First-principles data

[r2SCAN with spin–orbit coupling] AgF3Rb2 (No. 15): VB spin splitting = 0.00 meV, VB spin-splitting coefficient α = 0.00 eV Å, spin splitting ΔCB = 0.00 meV, conduction-band spin-splitting constant α = 0.00 eV Å